{"formula": "Tutton salt (NH4)2Be2NiF8·6H2O", "xc": "r²SCAN+U+rVV10", "m(Ni) [μ_B]": 1.73}
{"formula": "orthorhombic KNbO3", "xc": "r²SCAN", "min. optical phonon freq. at Γ (imag. as negative) [cm⁻¹]": -41.46, "orientationally averaged electronic relative permittivity εr,∞": 4.896, "direction-averaged n(0)": 2.213, "observed": "electronic permittivity 4.5 (single crystal, at 1060 nm, square of refractive index at 1.06 um), refractive index 2.33 (at 633 nm)"}